Simulation summary

InScZnS4 (Imma), (001) slab, terminated by half a plane of Zn, with Sc2S4 beneath, from the bulk band edges; HSE; surface ionization energy 6.51 eV